AlPSe4 (No. 82)
functional: DFT (LDA)
unit cell volume: 290.7 Å³
number of formula units Z: 2

AlGeN2 (No. 194)
functional: DFT-PBEsol
unit cell volume (8 atoms): 88.29 Å³

Ga2Pt2ScCa (No. 164)
functional: DFT-r2SCAN
unit cell volume (Z = 1): 116.0 Å³
volume per atom: 19.34 Å³

Rb4GeP4Se12 (No. 29)
functional: DFT-PBE
unit cell volume: 2814 Å³
number of atoms in the cell: 84

Pb2NiN2 (I4/mmm)
functional: rev-vdW-DF2
unit cell volume: 174.3 Å³
number of atoms in the cell: 10
volume per atom: 17.43 Å³

Sc4AgAl3 (Pmmm)
functional: DFT-PBEsol
unit cell volume (Z = 1): 152.2 Å³

InS (No. 12)
functional: PET-MAD-S 1.6+D3(BJ) (machine-learned potential)
unit cell volume: 183.2 Å³
number of formula units Z: 4

ordered BaZr0.5Ti0.5O3 (No. 123)
functional: PET-OMAD-S (machine-learned potential)
unit cell volume: 135.7 Å³
number of atoms in the cell: 10

LaMg2As2 (No. 164)
functional: PET-OMAD-S (machine-learned potential)
unit cell volume: 118.6 Å³
number of atoms in the cell: 5

SiGe4C3 (No. 215)
functional: SCAN
unit cell volume (8 atoms): 114.4 Å³

Bi (No. 62)
functional: optPBE-vdW
remark: doubtful
unit cell volume (4 atoms): 142.5 Å³

ordered NiGe1.5Si0.5 (No. 39)
functional: DFT-r2SCAN
unit cell volume (24 atoms): 344.0 Å³

AlLi3P2 (No. 72)
functional: DFT-PBEsol
unit cell volume: 383.0 Å³
number of atoms in the cell: 24

ordered Sc0.75In0.25N (No. 166)
functional: DFT-PBEsol
unit cell volume (hexagonal axes): 276.9 Å³
number of atoms in the cell: 24

Sr3Nb2S7 (C2/m)
functional: DFT-r2SCAN
unit cell volume: 568.8 Å³
number of atoms in the cell: 24

TlLu3C (No. 221)
functional: DFT (LDA)
unit cell volume: 100.8 Å³
number of atoms in the cell: 5
volume per atom: 20.15 Å³

LaAuSi (P63/mmc)
functional: TM
unit cell volume (Z = 2): 136.1 Å³

rock-salt InN (No. 225)
functional: DFT (LDA)
unit cell volume (Z = 4): 99.21 Å³
volume per atom: 12.40 Å³

PdY8Te4Se3 (No. 166)
functional: r²SCAN+rVV10
unit cell volume (hexagonal axes, 48 atoms): 1277 Å³

SnTi2O5 (No. 14)
functional: r²SCAN+rVV10
unit cell volume: 439.4 Å³
number of atoms in the cell: 32

Ru2SrGe2 (No. 139)
functional: DFT-r2SCAN
unit cell volume: 192.7 Å³
number of atoms in the cell: 10

VKCl6 (No. 216)
functional: SevenNet-0 (machine-learned potential)
unit cell volume: 984.4 Å³
number of formula units Z: 4

Al3CoY3Si2 (No. 189)
functional: DFT-PBEsol
unit cell volume: 164.7 Å³
number of formula units Z: 1
volume per atom: 18.30 Å³

Na2LiCuS2 (Ibam)
functional: DFT-PBE
unit cell volume (Z = 4): 415.4 Å³
volume per atom: 17.31 Å³

In2Ru2Mg3 (No. 166)
functional: DFT-HSE06
unit cell volume (hexagonal axes, 21 atoms): 375.4 Å³
volume per atom: 17.87 Å³

MgCd5Zn2 (Amm2)
functional: DFT-r2SCAN
unit cell volume: 313.1 Å³
number of formula units Z: 2

Pd2GdSiGe (No. 63)
functional: HISS
unit cell volume: 353.3 Å³
number of formula units Z: 4

GdZn2Al2 (Fmmm)
functional: DFT-HSE06
unit cell volume (Z = 4): 375.2 Å³

ordered Hg0.25Zn0.75S0.5Te0.5 (No. 160)
functional: r²SCAN+rVV10
unit cell volume (hexagonal axes, 24 atoms): 599.4 Å³

GaIn2P3 (No. 156)
functional: DFT-r2SCAN
unit cell volume (Z = 2): 287.0 Å³
volume per atom: 23.91 Å³

LaBrO4C (No. 38)
functional: DFT-r2SCAN
unit cell volume (14 atoms): 236.2 Å³
volume per atom: 16.87 Å³

CdCsP (No. 194)
functional: DFT (LDA)
unit cell volume: 181.2 Å³
number of formula units Z: 2